Calculated properties

## VAcSrO4 [I4mm]
r²SCAN+U shifted to the HSE06 gap results
real part of the refractive index at 589 nm with the electric field perpendicular to c: 2.12
refractive index n_c at 589 nm: 2.06

## CuY2Ge4O12 [P-1]
r²SCAN shifted to the HSE06 gap results
refractive index for 589 nm light polarised at an angle of 34° to the b-axis: 1.71
refractive index at 23° from [001] at a wavelength of 589 nm: 1.77
index of refraction at 52° to the a-axis for a wavelength of 589 nm: 1.78

## CuBiSCl2 [Cmcm]
r²SCAN shifted to the HSE06 gap+SOC results
refractive index at 589 nm for light polarized along a: 3.73
index of refraction along b at a wavelength of 589 nm: 3.30
refractive index n_c at 589 nm: 2.94

## AlBi2S4Cl [C2/m]
r²SCAN shifted to the HSE06 gap+SOC results
refractive index at 589 nm nearly normal to the ab plane: 3.21
index of refraction at 7° to the a-axis for a wavelength of 589 nm: 3.44
index of refraction along b at a wavelength of 589 nm: 3.55

## NaCeBrCl4 [C2/m]
r²SCAN+rVV10 shifted to the HSE06 gap results
index of refraction at 32° to the a-axis for a wavelength of 589 nm: 1.92
index of refraction along b at a wavelength of 589 nm: 1.96
refractive index at 46° from [001] at a wavelength of 589 nm: 2.03

## NaBi2OsO6 [R3]
r²SCAN shifted to the HSE06 gap results
real part of the refractive index at 589 nm with the electric field perpendicular to c: 3.00
refractive index n_c at 589 nm: 2.74

## GaCs3Te3 [C2/m]
r²SCAN+rVV10 shifted to the HSE06 gap results
refractive index at 36° from [001] at a wavelength of 589 nm: 2.22
index of refraction along b at a wavelength of 589 nm: 2.32
index of refraction at 49° to the a-axis for a wavelength of 589 nm: 2.38

## Pr2LaK3Te6 [C2/m]
r²SCAN+rVV10 shifted to the HSE06 gap results
RI (λ = 589 nm, ⊥ ab plane): 2.60
index of refraction along b at a wavelength of 589 nm: 2.91
refractive index at 589 nm for light polarized along a: 2.91

## NbTaSnO6 [Cm]
r²SCAN shifted to the HSE06 gap results
index of refraction along b at a wavelength of 589 nm: 2.18
refractive index at 19° from [001] at a wavelength of 589 nm: 2.18
index of refraction at 42° to the a-axis for a wavelength of 589 nm: 2.40

## AgSbSe2 [C2/c]
r²SCAN shifted to the HSE06 gap results
index of refraction along b at a wavelength of 589 nm: 4.01
index of refraction at 7° to the a-axis for a wavelength of 589 nm: 4.12
refractive index at 589 nm nearly normal to the ab plane: 6.34

## VLa3SrO8 [Cmcm]
r²SCAN shifted to the HSE06 gap results
refractive index at 589 nm for light polarized along a: 2.03
index of refraction along b at a wavelength of 589 nm: 2.00
refractive index n_c at 589 nm: 2.01

## InOBr [Pmmn]
r²SCAN+rVV10 shifted to the HSE06 gap results
refractive index at 589 nm for light polarized along a: 2.10
index of refraction along b at a wavelength of 589 nm: 1.91
refractive index n_c at 589 nm: 2.06

## TlSbC2O6 [C2/c]
r²SCAN+rVV10 shifted to the HSE06 gap results
index of refraction along b at a wavelength of 589 nm: 1.86
refractive index at 5° from [001] at a wavelength of 589 nm: 1.93
refractive index at 589 nm nearly normal to the bc plane: 2.03

## C8H14K2O12 [P21/c]
r²SCAN+rVV10 shifted to the HSE06 gap results
refractive index at 4° from [001] at a wavelength of 589 nm: 1.51
index of refraction along b at a wavelength of 589 nm: 1.55
refractive index at 589 nm nearly normal to the bc plane: 1.65

## Fr2GeF6 [P-3m1]
r²SCAN shifted to the HSE06 gap+SOC results
real part of the refractive index at 589 nm with the electric field perpendicular to c: 1.53
refractive index n_c at 589 nm: 1.52

## ReKRb4O6 [C2/m]
r²SCAN shifted to the HSE06 gap results
index of refraction along b at a wavelength of 589 nm: 1.99
refractive index at 589 nm nearly normal to the bc plane: 1.99
refractive index at 8° from [001] at a wavelength of 589 nm: 2.00

## C16H32CoN6O14 [P-1]
r²SCAN+rVV10 shifted to the HSE06 gap results
index of refraction at 24° to the a-axis for a wavelength of 589 nm: 1.49
refractive index at 38° from [001] at a wavelength of 589 nm: 1.72
refractive index at 53° from [001] at a wavelength of 589 nm: 1.74

## WO2(TeO3) [Cc]
r²SCAN shifted to the HSE06 gap results
index of refraction along b at a wavelength of 589 nm: 2.18
refractive index at 10° from [001] at a wavelength of 589 nm: 2.31
refractive index at 589 nm nearly normal to the bc plane: 2.46

## RbIBr2 [P63/mmc]
r²SCAN+rVV10 shifted to the HSE06 gap results
real part of the refractive index at 589 nm with the electric field perpendicular to c: 1.53
refractive index n_c at 589 nm: 2.37

## V2MgBr6 [C2/m]
r²SCAN+U+rVV10 shifted to the HSE06 gap results
index of refraction at 29° to the a-axis for a wavelength of 589 nm: 1.91
refractive index at 45° from [001] at a wavelength of 589 nm: 1.97
refractive index for 589 nm light polarised at an angle of 9° to the b-axis: 1.97

## GdBiI6 [C2]
r²SCAN+rVV10 shifted to the HSE06 gap results
RI (λ = 589 nm, ⊥ ab plane): 2.33
refractive index at 589 nm for light polarized along a: 2.38
index of refraction along b at a wavelength of 589 nm: 2.38

## Sr10CuRu4O20 [I4/m]
r²SCAN shifted to the HSE06 gap results
real part of the refractive index at 589 nm with the electric field perpendicular to c: 2.35
refractive index n_c at 589 nm: 2.43

## CdCsP3O9 [Pnma]
r²SCAN shifted to the HSE06 gap results
refractive index at 589 nm for light polarized along a: 1.57
index of refraction along b at a wavelength of 589 nm: 1.56
refractive index n_c at 589 nm: 1.57

## MoOF3 [Cm]
r²SCAN+U+rVV10 shifted to the HSE06 gap results
index of refraction along b at a wavelength of 589 nm: 1.97
index of refraction at 28° to the a-axis for a wavelength of 589 nm: 2.28
refractive index at 28° from [001] at a wavelength of 589 nm: 3.29

## MoSn2Sr3O9 [C2/m]
r²SCAN+U shifted to the HSE06 gap results
index of refraction at 26° to the a-axis for a wavelength of 589 nm: 2.04
refractive index at 27° from [001] at a wavelength of 589 nm: 2.11
index of refraction along b at a wavelength of 589 nm: 2.11

## ZnCs2SiSe4 [Fddd]
r²SCAN+rVV10 shifted to the HSE06 gap results
refractive index at 589 nm for light polarized along a: 2.24
index of refraction along b at a wavelength of 589 nm: 2.11
refractive index n_c at 589 nm: 2.12

## C10H22MgO2 [C2/c]
r²SCAN+rVV10 shifted to the HSE06 gap results
refractive index at 589 nm nearly normal to the ab plane: 1.60
index of refraction at 5° to the a-axis for a wavelength of 589 nm: 1.62
index of refraction along b at a wavelength of 589 nm: 1.64

## VTl3O4 [Imm2]
r²SCAN shifted to the HSE06 gap results
refractive index at 589 nm for light polarized along a: 2.43
index of refraction along b at a wavelength of 589 nm: 2.43
refractive index n_c at 589 nm: 2.33

## TaWO4 [Cmmm]
r²SCAN+U shifted to the HSE06 gap results
refractive index at 589 nm for light polarized along a: 3.69
index of refraction along b at a wavelength of 589 nm: 2.73
refractive index n_c at 589 nm: 2.83

## Fe2TlCs3Cl8 [C2]
r²SCAN+U+rVV10 shifted to the HSE06 gap results
index of refraction at 5° to the a-axis for a wavelength of 589 nm: 1.75
index of refraction along b at a wavelength of 589 nm: 1.76
refractive index at 589 nm nearly normal to the ab plane: 1.77

## Li2CeSe3 [C2/m]
r²SCAN shifted to the HSE06 gap results
RI (λ = 589 nm, ⊥ ab plane): 3.59
refractive index at 589 nm for light polarized along a: 4.03
index of refraction along b at a wavelength of 589 nm: 4.05

## NpPdI6 [C2/m]
r²SCAN+rVV10 shifted to the HSE06 gap results
refractive index at 589 nm nearly normal to the bc plane: 2.85
refractive index for 589 nm light polarised at an angle of 7° to the b-axis: 3.06
refractive index at 9° from [001] at a wavelength of 589 nm: 3.08